- Mg₅B₃O₉F (space group Pnma), Si substitutional on B, site 8d at 0.07 0.58 0.04, in the growth that favours it most: r2SCAN with HSE06 band edges formation energy for E_F in the middle of the band gap 0.74 eV
- L10 FeNi, +3.6% shear strain between [001] and [100]: HISS calculated bandgap 0.00 eV
- molybdenum arsenide (MoAs₂) (space group Cmc2₁), -2% biaxial strain in the (001) plane: PET-OMat-S (machine-learned potential) strain energy E_s 11.93 meV atom⁻¹, mean in-plane stress σ_∥ (positive = tensile) -5.768 GPa
- Ti2Pd3Pt3 (space group R-3m), 2 + 2 superlattice: PET-OMAD-S (machine-learned potential) ΔE_f -0.79 eV atom⁻¹
- PbSbO2Cl (space group Cmcm): HSE06 calculated direct band gap 2.84 eV, calculated band gap with SOC 2.68 eV, calculated spin-orbit-corrected direct band-gap energy 2.68 eV
- magnesium aluminum nitride (Mg₃Al₃N₅) (space group R3m): HSE06 calculated direct band gap 2.80 eV, crystal density 3.10 g/cm^3, energy relative to the most stable decomposition products 118 meV atom⁻¹ [observed: Mg3Al3N5 (hexagonal): density 3.05 g/cm³]
- C₁₂H₆N₂O₄Pb (space group Pmn2₁): r2SCAN+rVV10 and r2SCAN position of the strongest Raman peak 1317 cm^-1, percentage of the total Raman spectral area in the strongest line 17, Raman scattering efficiency S of the strongest mode 880 ×10⁻⁹ per cm per sr, total Raman scattering efficiency S 5300 ×10⁻⁹ per cm per sr, average electronic dielectric constant 3.71
- platinum manganese silicide (Pt₂MnSi) (space group Cmcm): r²SCAN (remark: metallic, and in good metals electrons carry most of the heat) bulk/shear modulus ratio 2.84, speed of longitudinal sound waves 4.54 km/s, transverse sound velocity 2.22 km/s, average sound speed v_avg 2.50 km/s, Debye characteristic temperature 302 K, amorphous limit of the lattice thermal conductivity 0.83 W m⁻¹ K⁻¹
- LaZn3Si (space group I4mm): r²SCAN modulus of elasticity in shear 57 GPa, Young's modulus of elasticity 140 GPa
- KSrPTe4 (space group P21/m): r2SCAN+rVV10 magnitude of e²qQ/h at the Sr site 19.0 MHz, highest Sr NQR frequency 2.95 MHz, electric field gradient (EFG) V_zz at phosphorus nuclei -1.17 ×10²¹ V/m², quadrupole asymmetry parameter for phosphorus 0.72
- Ba2Pd5In4 (space group Fmmm), (010) surface, ending in half a plane of Ba2Pd over 2 In: r²SCAN electron work function 2.69 eV
- sodium zinc phosphide (NaZnP) (space group P4/nmm), Na-on-Zn antisite: r2SCAN with HSE06 band edges ε(−/0) − E_v 0.04 eV, E_c − ε(−/0) 1.73 eV
- C₁₅H₁₀ClNOS₂ (space group P1̄): r2SCAN+rVV10 energy separation ΔE to the next valence band 0.00 eV
- Na2Ba2B10O17(OH)2 (space group C2): r2SCAN+SOC hole-band spin splitting 0.00 meV, CB spin splitting 0.00 meV
- Mn₂K₃Br₂F₅ (space group I4/mmm): r2SCAN+U shifted to the HSE06 gap zero-frequency electronic refractive index 1.60, optical permittivity ε_opt 2.55, index of refraction n for 589 nm light 1.62, birefringence Δn at long wavelengths 0.044, Δn at 589 nm 0.049, Abbe value 50
- strontium rhodium fluoride (SrRhF₆) (space group R3̄): r²SCAN lowest zone-center optical phonon frequency (negative if imaginary) 97.39 cm^-1
- PdCuOSe (space group P4/nmm): r²SCAN reflectance at a wavelength of 450 nm 53 %, reflectance at a wavelength of 550 nm 44 %, reflectance at a wavelength of 633 nm 48 %, reflectance at a wavelength of 650 nm 49 %
- tantalum iridium oxide (Ta₂IrO₆) (space group P3̄m1): PBEsol second-order elastic constant C33 377.4 GPa, second-order elastic constant C44 84.47 GPa, Poisson's ratio from the Hill-averaged bulk and shear moduli 0.354, longitudinal wave velocity of the polycrystalline aggregate 5.775 km/s, transverse acoustic velocity v_T in polycrystalline form 2.742 km/s, Debye temperature from elastic constants 422.4 K
- KIO₂F₂ (space group Pca2₁): r²SCAN frequency of the highest polar LO mode 858 cm^-1
- La₂SiO₇C (space group P1̄): r²SCAN mean phonon frequency ⟨ω⟩ for La atoms 135 cm^-1, mean phonon frequency ⟨ω⟩ for Si atoms 580 cm^-1, mean phonon frequency ⟨ω⟩ for C atoms 1007 cm^-1, mean phonon frequency ⟨ω⟩ for O atoms 474 cm^-1
- scandium zirconium tungsten carbide (ScZrW₃C₅) (space group Pmn2₁): r²SCAN ΔE_f -0.44 eV atom⁻¹
- double perovskite UNiSr₂O₆: r2SCAN+U electric field gradient (EFG) V_zz at strontium nuclei -4.31 ×10²¹ V/m², quadrupole asymmetry parameter for strontium 0.60, magnitude of e²qQ/h at the Sr site 31.8 MHz, highest Sr NQR frequency 5.14 MHz, electric field gradient (EFG) V_zz at nickel nuclei -0.154 ×10²¹ V/m², quadrupole asymmetry parameter for nickel 0.96
- Ag2MgSiS4 (space group I-42m), holes: HSE06+SOC maximum PF/τ at 300 K with a Seebeck coefficient of at least 100 μV/K in magnitude 11 ×10¹⁰ W/(m K² s)
- MgPtSn (space group P-62m), (10-10) surface, 17.2 Å film: LDA (remark: doubtful) D(E) averaged from about 0.2 eV below to about 0.2 eV above E_F 0.349 states/eV per atom